Computed values

At the r2SCAN level, alpha-quartz BeF2 in P3121 shows a dimensionless Fröhlich coupling strength for electrons of 2.44, a polaron binding energy for electrons of 270 meV, a polaronic electron mass of 1.1 m_e and an average energy of the polar longitudinal-optic modes of 107 meV. At the r2SCAN level, tetragonal OSeTh in P4/nmm shows a dimensionless Fröhlich coupling strength for electrons of 1.24, a polaron binding energy for electrons of 53 meV, a polaronic electron mass of 0.64 m_e, a Frohlich coupling strength for holes of 1.17, a binding energy E_pol of a hole polaron of 50 meV and a hole effective mass including the polaron correction of 0.59 m_e. According to r2SCAN, perovskite DyGaO3 has a dimensionless Fröhlich coupling strength for electrons of 1.71, a polaron binding energy for electrons of 125 meV, a polaronic electron mass of 0.61 m_e and an average energy of the polar longitudinal-optic modes of 72 meV. According to r2SCAN+rVV10 and r2SCAN, monoclinic Zn(NO3)2·2H2O in P21/c has a dimensionless Fröhlich coupling strength for electrons of 8.48, a Frohlich coupling strength for holes of 6.67 and an average energy of the polar longitudinal-optic modes of 55 meV. According to r2SCAN+rVV10 and r2SCAN, hexagonal S2W in P-6m2 has a dimensionless Fröhlich coupling strength for electrons of 0.002, a polaron binding energy for electrons of 0.11 meV, a polaronic electron mass of 0.66 m_e, a Frohlich coupling strength for holes of 0.003, a binding energy E_pol of a hole polaron of 0.12 meV and a hole effective mass including the polaron correction of 0.88 m_e. According to r2SCAN+rVV10 and r2SCAN, NaInBr4 in P212121 has a dimensionless Fröhlich coupling strength for electrons of 3.27, a polaron binding energy for electrons of 56 meV, a polaronic electron mass of 0.89 m_e and an average energy of the polar longitudinal-optic modes of 16 meV. At the r2SCAN+rVV10 and r2SCAN level, monoclinic Br3Ir in C2/m shows a dimensionless Fröhlich coupling strength for electrons of 0.348, a polaron binding energy for electrons of 7.0 meV, a polaronic electron mass of 1.1 m_e, a Frohlich coupling strength for holes of 0.395, a binding energy E_pol of a hole polaron of 7.7 meV and a hole effective mass including the polaron correction of 1.4 m_e. According to r2SCAN+rVV10 and r2SCAN, AuSO4 in Pbca has a dimensionless Fröhlich coupling strength for electrons of 4.56 and an average energy of the polar longitudinal-optic modes of 60 meV. According to r2SCAN, orthorhombic O6TeY2 in P212121 has a dimensionless Fröhlich coupling strength for electrons of 2.14, a polaron binding energy for electrons of 146 meV, a polaronic electron mass of 0.93 m_e and an average energy of the polar longitudinal-optic modes of 67 meV. At the r2SCAN level, monoclinic BaInO4Y in P21/c shows a dimensionless Fröhlich coupling strength for electrons of 1.81, a polaron binding energy for electrons of 107 meV, a polaronic electron mass of 0.53 m_e, a Frohlich coupling strength for holes of 4.34, a binding energy E_pol of a hole polaron of 264 meV and an average energy of the polar longitudinal-optic modes of 57 meV. According to r2SCAN, rhombohedral Y(HCO2)3 in R3m has a dimensionless Fröhlich coupling strength for electrons of 3.81, a polaron binding energy for electrons of 217 meV, a polaronic electron mass of 3.1 m_e, a Frohlich coupling strength for holes of 6.65 and an average energy of the polar longitudinal-optic modes of 54 meV. At the r2SCAN level, rhombohedral Bi2HfMgO6 in R3 shows a dimensionless Fröhlich coupling strength for electrons of 2.12, a polaron binding energy for electrons of 125 meV, a polaronic electron mass of 0.98 m_e and an average energy of the polar longitudinal-optic modes of 58 meV. At the r2SCAN level, clinopyroxene CaGe2MgO6 shows a dimensionless Fröhlich coupling strength for electrons of 1.85, a polaron binding energy for electrons of 129 meV, a polaronic electron mass of 0.58 m_e, a Frohlich coupling strength for holes of 5.55 and an average energy of the polar longitudinal-optic modes of 68 meV. According to r2SCAN, InS in Pnnm has a dimensionless Fröhlich coupling strength for electrons of 0.740, a polaron binding energy for electrons of 24 meV, a polaronic electron mass of 0.42 m_e, a Frohlich coupling strength for holes of 0.879, a binding energy E_pol of a hole polaron of 29 meV and a hole effective mass including the polaron correction of 0.69 m_e. At the r2SCAN+rVV10 and r2SCAN level, orthorhombic CdMg2Se2Te in Cmc21 shows a dimensionless Fröhlich coupling strength for electrons of 0.621, a polaron binding energy for electrons of 19 meV, a polaronic electron mass of 0.21 m_e, a Frohlich coupling strength for holes of 1.45, a binding energy E_pol of a hole polaron of 45 meV and an average energy of the polar longitudinal-optic modes of 31 meV. According to r2SCAN, orthorhombic MgO3Zn2 in Imm2 has a dimensionless Fröhlich coupling strength for electrons of 0.988, a polaron binding energy for electrons of 74 meV, a polaronic electron mass of 0.32 m_e, a Frohlich coupling strength for holes of 2.61, a binding energy E_pol of a hole polaron of 201 meV and a hole effective mass including the polaron correction of 3.6 m_e. According to r2SCAN, monoclinic Ba3MoO6 in P21/c has a dimensionless Fröhlich coupling strength for electrons of 3.02, a polaron binding energy for electrons of 184 meV, a polaronic electron mass of 1.8 m_e and an average energy of the polar longitudinal-optic modes of 59 meV. According to r2SCAN+rVV10 and r2SCAN, rhombohedral BaBi2S6Sn in R3 has a dimensionless Fröhlich coupling strength for electrons of 1.80, a polaron binding energy for electrons of 54 meV, a polaronic electron mass of 1.4 m_e, a Frohlich coupling strength for holes of 1.25, a binding energy E_pol of a hole polaron of 37 meV and a hole effective mass including the polaron correction of 0.61 m_e. According to r2SCAN, triclinic KNaO7S2 in P-1 has a dimensionless Fröhlich coupling strength for electrons of 4.46, a polaron binding energy for electrons of 180 meV, a polaronic electron mass of 1.8 m_e, a Frohlich coupling strength for holes of 19.5 and an average energy of the polar longitudinal-optic modes of 38 meV. According to r2SCAN, monoclinic CaHfO8P2 in C2/m has a dimensionless Fröhlich coupling strength for electrons of 6.24, a Frohlich coupling strength for holes of 12.9 and an average energy of the polar longitudinal-optic modes of 48 meV. According to r2SCAN, orthorhombic GaO4Ta in Pnc2 has a dimensionless Fröhlich coupling strength for electrons of 2.86, a polaron binding energy for electrons of 234 meV, a polaronic electron mass of 3.1 m_e, a Frohlich coupling strength for holes of 4.51, a binding energy E_pol of a hole polaron of 375 meV and an average energy of the polar longitudinal-optic modes of 78 meV. At the r2SCAN+rVV10 and r2SCAN level, 3R-CCl2Lu2 shows a dimensionless Fröhlich coupling strength for electrons of 1.53, a polaron binding energy for electrons of 75 meV, a polaronic electron mass of 0.78 m_e, a Frohlich coupling strength for holes of 2.57, a binding energy E_pol of a hole polaron of 128 meV and an average energy of the polar longitudinal-optic modes of 49 meV. According to r2SCAN, KNaTeO3·3H2O in P31c has a dimensionless Fröhlich coupling strength for electrons of 4.62, a polaron binding energy for electrons of 233 meV, a polaronic electron mass of 4.7 m_e, a Frohlich coupling strength for holes of 9.27 and an average energy of the polar longitudinal-optic modes of 47 meV. At the r2SCAN level, monoclinic B2MgO5Sr in P21/c shows a dimensionless Fröhlich coupling strength for electrons of 2.72, a polaron binding energy for electrons of 166 meV, a polaronic electron mass of 0.87 m_e, a Frohlich coupling strength for holes of 10.6 and an average energy of the polar longitudinal-optic modes of 58 meV.